Simulation summary

S1 Sn3 Te7 W1 (Pm, no. 6); r²SCAN+rVV10; conventional cell volume (Z = 1) 365.3 Å³; volume per atom 30.44 Å³
Sc3AlN (Pm-3m); r²SCAN; conventional cell volume (Z = 1) 85.40 Å³
K3V5O14 (P31m); r²SCAN+rVV10; conventional cell volume (Z = 1) 315.5 Å³
Mn3Rh5Sb2 (R-3m); r²SCAN; conventional cell volume (hexagonal axes, 30 atoms) 456.3 Å³; volume per atom 15.21 Å³
marcasite FeTe2 (Pnnm); TPSS; conventional cell volume 126.3 Å³; number of formula units Z 2
SrCaPtCu (F-43m); GGA-PBEsol; conventional cell volume (Z = 4) 359.6 Å³
Mg1 O6 Si1 Y2 (I4/m, no. 87); GGA-PBEsol; conventional cell volume 202.0 Å³; number of formula units Z 2; volume per atom 10.10 Å³
zinc-blende CdSe (F-43m); GGA-PBE; conventional cell volume 238.5 Å³; number of formula units Z 4; volume per atom 29.82 Å³
Sn3Ge5 (Pm); GGA-PBE; conventional cell volume (16 atoms) 459.5 Å³
Al2 Nb1 O9 Sr3 (P-3m1, no. 164); r²SCAN; conventional cell volume 173.2 Å³; number of atoms in the cell 15
Al1 In1 Zr2 (Pmmm, no. 47); AM05; conventional cell volume 80.50 Å³; number of atoms in the cell 4; volume per atom 20.12 Å³
Co6 Ni1 Ti5 (Immm, no. 71); GGA-PBEsol; conventional cell volume 289.3 Å³; number of formula units Z 2; volume per atom 12.05 Å³